Compound; Space group; System; Functional; Result
Ca2La3Sb3O14; #166; -; r2SCAN + SOC; "valence spin splitting 0.00 meV; valence spin splitting coefficient α 0.00 eV Å; conduction spin splitting 0.00 meV; conduction spin splitting coefficient α 0.00 eV Å"
intermetallic Sc3RhPd2Ga3; #189; -; r²SCAN; states at the Fermi level 0.65 per eV per atom
K2TlAsCl6; #146; +1.6% (11-20) biaxial strain; HSE06; lowest optical phonon at the zone centre (negative if imaginary) 20.70 cm⁻¹
MnZr2TiS6; R3; -; r²SCAN; net moment 0.30 μB per atom
intermetallic VNiGa2; #123; -; r²SCAN; "quadrupole coupling size (Ni) 10.9 MHz; highest NQR line (Ni) 5.46 MHz; field gradient Vzz (Ga) -4.94 ×10²¹ V/m²; field gradient's asymmetry (Ga) 0.00; quadrupole coupling size (Ga) 20.4 MHz; highest NQR line (Ga) 10.2 MHz"
MnSO3·3H2O; P212121; -; r2SCAN+U+rVV10; "mean Bader charge (Mn) 1.61 e; mean Bader charge (H) 0.64 e; mean Bader charge (S) 2.59 e; mean Bader charge (O) -1.34 e"
LaOS; #64; -; r²SCAN; "strongest infrared line 284 cm-1; strongest infrared line's intensity 633 km/mol; total infrared intensity 2038 km/mol; highest polar longitudinal frequency 507 cm-1"
Ca4SeS3; #13; -; r²SCAN; "field gradient Vzz (Se) 0.58 ×10²¹ V/m²; field gradient's asymmetry (Se) 0.72"